Simulation summary

r²SCAN predicts that Y3Sc3IrSi2 (P-62m, No. 189) has a net spin moment μ_S from a spin-orbit calculation of 1.25 μB per formula unit.
r²SCAN predicts that Ta3Ru4Zn (Pmmm) has a net spin moment μ_S from a spin-orbit calculation of 0.00 μB per formula unit.
r²SCAN gives Ba3Pu4O12 (Im-3, No. 204) a net spin moment μ_S from a spin-orbit calculation of 0.11 μB per formula unit.
r2SCAN+rVV10 predicts that Y8AuSb3Te4 (R-3m, No. 166) has a net spin moment μ_S from a spin-orbit calculation of 0.88 μB per formula unit.
r²SCAN gives Ca2LaPt (Pnma) a net spin moment μ_S from a spin-orbit calculation of 0.39 μB per formula unit.
r2SCAN+U gives Rb2ZnNp3O12 (C2/m, No. 12) a net spin moment μ_S from a spin-orbit calculation of 0.95 μB per formula unit.
r²SCAN predicts that ThNb3O9 (P21/m) has a net spin moment μ_S from a spin-orbit calculation of 1.00 μB per formula unit.
r²SCAN gives La4NiTe (P21/m, No. 11) a net spin moment μ_S from a spin-orbit calculation of 0.00 μB per formula unit.